- CoV$_3$P$_6$O$_{24}$ in No. 1: r2SCAN+U 300 K effective density of valence-band states N$_V$ 6.9e+20 cm⁻³, energy separation to the next valence band of the same spin 0.00 eV, magnitude of the VBM offset between spin channels 0.05 eV
- Na3NpO4(OH)2·6H2O in C2/c: r2SCAN+rVV10 300 K effective density of valence-band states N$_V$ 1.6e+21 cm⁻³, energy separation between the two highest valence bands 0.00 eV
- VNaRb$_2$OF$_5$ in No. 107: r2SCAN+U 300 K effective density of valence-band states N$_V$ 1.2e+21 cm⁻³, energy separation to the next valence band of the same spin 2.18 eV, magnitude of the VBM offset between spin channels 2.36 eV
- NiMg$_{30}$CaO$_{32}$ in No. 123: r2SCAN+U 300 K effective density of valence-band states N$_V$ 1.5e+20 cm⁻³, energy separation to the next valence band of the same spin 0.43 eV, magnitude of the VBM offset between spin channels 0.83 eV
- KLiWF6 in C2/c: r2SCAN+U 300 K effective density of valence-band states N$_V$ 9.8e+20 cm⁻³, energy separation to the next valence band of the same spin 0.00 eV
- V$_2$OF$_5$ in No. 7: r2SCAN+U 300 K effective density of valence-band states N$_V$ 5.9e+20 cm⁻³, energy separation to the next valence band of the same spin 0.00 eV, magnitude of the VBM offset between spin channels 2.78 eV
- HgSrK$_2$F$_8$ in No. 10: r2SCAN 300 K effective density of valence-band states N$_V$ 5.6e+20 cm⁻³, energy separation to the next valence band of the same spin 0.08 eV, magnitude of the VBM offset between spin channels 0.04 eV
- Pu$_2$ThO$_6$ in No. 164: r2SCAN 300 K effective density of valence-band states N$_V$ 2.3e+20 cm⁻³, energy separation to the next valence band of the same spin 0.41 eV, magnitude of the VBM offset between spin channels 1.63 eV
- MoCrYO$_6$ in No. 163: r2SCAN+U 300 K effective density of valence-band states N$_V$ 6.2e+20 cm⁻³, energy separation to the next valence band of the same spin 0.00 eV, magnitude of the VBM offset between spin channels 1.34 eV
- NpTlS$_2$F in No. 11: r2SCAN+rVV10 300 K effective density of valence-band states N$_V$ 3.4e+20 cm⁻³, energy separation to the next valence band of the same spin 0.00 eV, magnitude of the VBM offset between spin channels 0.46 eV
- Na4Ac3NpS8 in R-3m: r2SCAN+rVV10 300 K effective density of valence-band states N$_V$ 4.7e+20 cm⁻³, energy separation to the next valence band of the same spin 0.00 eV, magnitude of the VBM offset between spin channels 1.62 eV
- VSr$_2$S$_4$ in No. 34: r2SCAN+rVV10 300 K effective density of valence-band states N$_V$ 4.6e+20 cm⁻³, energy separation to the next valence band of the same spin 0.00 eV, magnitude of the VBM offset between spin channels 1.48 eV
- C$_{12}$H$_{10}$CuN$_4$O$_4$ in No. 14: r2SCAN+rVV10 300 K effective density of valence-band states N$_V$ 2e+20 cm⁻³, energy separation to the next valence band of the same spin 0.00 eV, magnitude of the VBM offset between spin channels 0.11 eV
- Gd3FeO6 in Cmc21: r2SCAN+U 300 K effective density of valence-band states N$_V$ 5.7e+20 cm⁻³, energy separation to the next valence band of the same spin 0.00 eV, magnitude of the VBM offset between spin channels 0.00 eV
- W2NCl8 in P-1: r2SCAN+U+rVV10 300 K effective density of valence-band states N$_V$ 1.9e+20 cm⁻³, energy separation to the next valence band of the same spin 0.92 eV, magnitude of the VBM offset between spin channels 1.01 eV
- Cr$_5$LiSe$_8$ in No. 8: r2SCAN 300 K effective density of valence-band states N$_V$ 2.3e+20 cm⁻³, energy separation to the next valence band of the same spin 0.00 eV, magnitude of the VBM offset between spin channels 0.17 eV
- henmilite Ca₂Cu[B(OH)₄]₂(OH)₄ in P1̄: r2SCAN 300 K effective density of valence-band states N$_V$ 3.2e+20 cm⁻³, energy separation to the next valence band of the same spin 0.01 eV, magnitude of the VBM offset between spin channels 1.02 eV
- BiGdF$_6$ in No. 38: r2SCAN 300 K effective density of valence-band states N$_V$ 2.2e+20 cm⁻³, energy separation to the next valence band of the same spin 0.83 eV, magnitude of the VBM offset between spin channels 0.03 eV
- SrMnO$_4$B in No. 62: r2SCAN+U 300 K effective density of valence-band states N$_V$ 4.2e+19 cm⁻³, energy separation to the next valence band of the same spin 0.32 eV, magnitude of the VBM offset between spin channels 1.32 eV
- MoF$_5$ in No. 15: r2SCAN+U+rVV10 300 K effective density of valence-band states N$_V$ 1.2e+21 cm⁻³, energy separation to the next valence band of the same spin 0.00 eV, magnitude of the VBM offset between spin channels 2.48 eV
- EuNaGeO$_4$ in No. 62: r2SCAN 300 K effective density of valence-band states N$_V$ 8.8e+19 cm⁻³, energy separation to the next valence band of the same spin 0.00 eV, magnitude of the VBM offset between spin channels 0.70 eV
- Eu$_2$H$_3$Cl in No. 164: r2SCAN 300 K effective density of valence-band states N$_V$ 1.9e+18 cm⁻³, energy separation to the next valence band of the same spin 0.66 eV, magnitude of the VBM offset between spin channels 2.14 eV
- ScNiKCl$_6$ in No. 149: r2SCAN+U+rVV10 300 K effective density of valence-band states N$_V$ 4.8e+20 cm⁻³, energy separation to the next valence band of the same spin 0.00 eV, magnitude of the VBM offset between spin channels 0.25 eV
- RhCuSr$_3$O$_6$ in No. 15: r2SCAN 300 K effective density of valence-band states N$_V$ 1.7e+20 cm⁻³, energy separation to the next valence band of the same spin 0.02 eV, magnitude of the VBM offset between spin channels 0.21 eV
- MoTl$_3$F$_6$ in No. 166: r2SCAN+U 300 K effective density of valence-band states N$_V$ 8.5e+20 cm⁻³, energy separation to the next valence band of the same spin 0.02 eV, magnitude of the VBM offset between spin channels 1.35 eV
- N$_2$H$_8$CrF$_6$ in No. 164: r2SCAN+U+rVV10 300 K effective density of valence-band states N$_V$ 8.9e+20 cm⁻³, energy separation to the next valence band of the same spin 0.00 eV, magnitude of the VBM offset between spin channels 1.59 eV
- MnFe$_3$Sb$_2$P$_6$O$_{24}$ in No. 1: r2SCAN+U 300 K effective density of valence-band states N$_V$ 3.3e+20 cm⁻³, energy separation to the next valence band of the same spin 0.16 eV, magnitude of the VBM offset between spin channels 0.23 eV
- AmBaCl$_6$ in No. 148: r2SCAN+rVV10 300 K effective density of valence-band states N$_V$ 4.2e+20 cm⁻³, energy separation to the next valence band of the same spin 0.22 eV, magnitude of the VBM offset between spin channels 0.64 eV
- C$_{15}$H$_{24}$CrN$_3$ in No. 146: r2SCAN+rVV10 300 K effective density of valence-band states N$_V$ 9.7e+20 cm⁻³, energy separation to the next valence band of the same spin 0.01 eV, magnitude of the VBM offset between spin channels 0.90 eV
- UCuNaS$_3$ in No. 63: r2SCAN 300 K effective density of valence-band states N$_V$ 5.3e+20 cm⁻³, energy separation to the next valence band of the same spin 0.00 eV, magnitude of the VBM offset between spin channels 0.80 eV
- Cs$_2$CrCl$_5$·4H$_2$O in No. 15: r2SCAN+U 300 K effective density of valence-band states N$_V$ 7.5e+20 cm⁻³, energy separation to the next valence band of the same spin 0.00 eV, magnitude of the VBM offset between spin channels 0.30 eV
- MnLi$_2$NaO$_4$ in No. 31: r2SCAN+U 300 K effective density of valence-band states N$_V$ 4.2e+20 cm⁻³, energy separation to the next valence band of the same spin 0.00 eV, magnitude of the VBM offset between spin channels 1.19 eV